Calculated properties

derived from the RPA on the volume (on r2SCAN's orbitals) predicts that Ni2Th3B2C3 (#139) has a RPA-calculated Th mass loading per unit volume of 8.01 g/cm3.